## Ga2ZnAu2La (space group P-3m1)
DFT-PBEsol results
unit cell volume: 116.7 Å³
number of atoms in the cell: 6